Calculated properties

Crystal; Space group; Functional; Result
NiAs-type PtSn; P6_3/mmc, hexagonal; GGA-PBE; unit cell volume (4 atoms) 84.93 Å³
KInAu2I4; I222; WC; "unit cell volume 547.8 Å³; number of formula units Z 2; volume per atom 34.23 Å³"
Ca4Pd4MgZn; C2/m; HSEsol+SOC; "unit cell volume 432.0 Å³; number of atoms in the cell 20"
CmS2; P2_1/m, monoclinic; GGA-PBEsol; unit cell volume (6 atoms) 117.3 Å³